| Formula | Symmetry | Functional | Remark | Result |
|---|---|---|---|---|
| FeAsSe | P2₁/c | r2SCAN+SOC | The undoped crystal's own electrons and holes change the coefficient by 10 μV/K or more up to 10¹⁹ per cm³ at 600 K and up to 10²⁰ at 900 K, and the second set's often at heavier doping and lower temperature too. Those values, of which some even have their sign reversed, hang on the gap, and on giving electrons and holes the same relaxation time. r2SCAN usually makes a gap too narrow | undoped Seebeck coefficient α at 300 K (scattering rate ∝ DOS) -174 uV/K; undoped Seebeck coefficient α at 600 K (scattering rate ∝ DOS) -147 uV/K; undoped Seebeck coefficient α at 900 K (scattering rate ∝ DOS) -161 uV/K |
| tetraindium triselenide (In₄Se₃) | Pnnm | HSE06+SOC | - | undoped Seebeck coefficient α at 300 K (scattering rate ∝ DOS) -698 uV/K; undoped Seebeck coefficient α at 600 K (scattering rate ∝ DOS) -394 uV/K; undoped Seebeck coefficient α at 900 K (scattering rate ∝ DOS) -302 uV/K |
| chalcopyrite In₀.₅Al₀.₅As | - | HSE06+SOC | - | undoped Seebeck coefficient α at 900 K (scattering rate ∝ DOS) -874 uV/K |
| BaPt₄As₆ | C2/c | HSE06+SOC | - | undoped Seebeck coefficient α at 300 K (scattering rate ∝ DOS) -379 uV/K; undoped Seebeck coefficient α at 600 K (scattering rate ∝ DOS) -301 uV/K; undoped Seebeck coefficient α at 900 K (scattering rate ∝ DOS) -262 uV/K |
| NbIrS₄ | Pmn2₁ | r2SCAN+SOC | The undoped crystal's own electrons and holes change the coefficient by 10 μV/K or more up to 10¹⁸ per cm³ at 300 K, up to 10²⁰ at 600 K and up to 10²⁰ at 900 K, and the second set's often at heavier doping and lower temperature too. Those values, of which some even have their sign reversed, hang on the gap, and on giving electrons and holes the same relaxation time. r2SCAN usually makes a gap too narrow. HSE06 gives these bands a gap of 0.85 eV | undoped Seebeck coefficient α at 300 K (scattering rate ∝ DOS) -181 uV/K; undoped Seebeck coefficient α at 600 K (scattering rate ∝ DOS) -152 uV/K; undoped Seebeck coefficient α at 900 K (scattering rate ∝ DOS) -180 uV/K |
| perovskite lanthanum tungsten nitride | - | HSE06+SOC | - | undoped Seebeck coefficient α at 900 K (scattering rate ∝ DOS) -436 uV/K |
| TaRhSi | Pnma | r2SCAN+SOC | The undoped crystal's own electrons and holes change the coefficient by 10 μV/K or more up to 10²¹ per cm³ at 300 K, up to 10²¹ at 600 K and up to 10²¹ at 900 K, and the second set's often at heavier doping and lower temperature too. Those values hang on the overlap, and on giving electrons and holes the same relaxation time. HSE06 gives these bands no gap | undoped Seebeck coefficient α at 300 K (scattering rate ∝ DOS) -11 uV/K; undoped Seebeck coefficient α at 600 K (scattering rate ∝ DOS) -19 uV/K; undoped Seebeck coefficient α at 900 K (scattering rate ∝ DOS) -19 uV/K |
| antiperovskite Sr₃SnO | - | r2SCAN+SOC | The undoped crystal's own electrons and holes change the coefficient by 10 μV/K or more up to 10¹⁹ per cm³ at 300 K, up to 10¹⁹ at 600 K and up to 10²⁰ at 900 K, and the second set's often at heavier doping and lower temperature too. Those values hang on the gap, and on giving electrons and holes the same relaxation time. r2SCAN usually makes a gap too narrow. HSE06 gives these bands no gap | undoped Seebeck coefficient α at 300 K (scattering rate ∝ DOS) -3 uV/K; undoped Seebeck coefficient α at 600 K (scattering rate ∝ DOS) 26 uV/K; undoped Seebeck coefficient α at 900 K (scattering rate ∝ DOS) 29 uV/K |